{"formula": "Zr3O3N2", "sg": "Cmcm", "xc": "r2SCAN+rVV10", "unit-cell volume (32 atoms) [Å³]": 456.0}
{"formula": "Li₂MgCdN₂", "sg": "R3m, No. 160", "xc": "GGA-PBEsol", "cell volume (hexagonal axes, 18 atoms) [Å³]": 203.5}
{"formula": "θ-tantalum(III) nitride", "sg": "P6̄m2, No. 187", "xc": "GGA-PBE", "unit-cell volume [Å³]": 21.86, "number of atoms in the cell": 2}
{"formula": "Ag₅Zn₃", "sg": "P4/mmm, No. 123", "xc": "GGA-PBEsol", "volume of the unit cell [Å³]": 125.1, "number of formula units Z": 1}